Ag2SO4(001) covered by ZnO(11-20), coincidence cell 2 | r2SCAN+rVV10 with HSE06 band edges | valence band discontinuity ΔEv (positive if higher in ZnO): -0.393 eV | conduction band discontinuity ΔEc (positive if higher in ZnO): -1.03 eV
hexagonal BN(0001) covered by SrGeTeO6(0001) | r2SCAN+rVV10 with HSE06 band edges | valence band discontinuity ΔEv (positive if higher in SrGeTeO6): 1.08 eV | conduction band discontinuity ΔEc (positive if higher in SrGeTeO6): 0.806 eV
CaCd2Sb2(0001) covered by SbI3(0001) | r2SCAN+rVV10 with HSE06 band edges | valence band discontinuity ΔEv (positive if higher in SbI3): -2.43 eV | conduction band discontinuity ΔEc (positive if higher in SbI3): -0.816 eV
I-42d CuInSe2(101) on I-42d CuAlSe2(101), fit 3 | r2SCAN+rVV10 (remark: this method missed its lab check) | valence band discontinuity ΔEv (positive if higher in CuInSe2): 0.08 eV | conduction band discontinuity ΔEc (positive if higher in CuInSe2): -1.43 eV
BaS(100) covered by MgO(100), coincidence cell 2 | r2SCAN+rVV10 with HSE06 band edges | valence band discontinuity ΔEv (positive if higher in MgO): -1.11 eV | conduction band discontinuity ΔEc (positive if higher in MgO): 2.52 eV
PdSe2(001) covered by Ba3In2O6(001) | r2SCAN+rVV10 with HSE06 band edges | valence band discontinuity ΔEv (positive if higher in Ba3In2O6): -0.736 eV
AgAlS2(101) covered by Ba2ZnN2(001) | r2SCAN+rVV10 with HSE06 band edges | valence band discontinuity ΔEv (positive if higher in Ba2ZnN2): 2.32 eV | conduction band discontinuity ΔEc (positive if higher in Ba2ZnN2): 0.32 eV
cubic GaN(100) covered by MgBr2(0001) | r2SCAN+rVV10 with HSE06 band edges | valence band discontinuity ΔEv (positive if higher in MgBr2): -3.16 eV | conduction band discontinuity ΔEc (positive if higher in MgBr2): -0.707 eV